Simulation summary

[GGA-PBEsol] Ge2 Mn3 (101̄1) surface [#166], slab thickness = 12.6 Å (remark: doubtful: the cells may be in different spin or electronic states, so their differences needn't come from the stated change): D(E) averaged from about 0.2 eV below to about 0.2 eV above EF = 0.786 states/eV per atom, electron spin polarization in an energy window around EF = 3.02 %, max. atomic spin moment ms = 2.158 μ_B